Computed values

When C14H16N2S2 in #14 is calculated with r2SCAN+rVV10, the minimum carbon–hydrogen bond distance d_min is 1.08 Å, the minimum carbon–nitrogen bond distance d_min is 1.28 Å, the NN C–C separation is 1.36 Å and the minimum carbon–sulfur bond distance d_min is 1.71 Å.

We ran r²SCAN on Na3Au5S4 in #37 and found that its shear modulus of elasticity is 9 GPa and its modulus of elasticity is 25 GPa.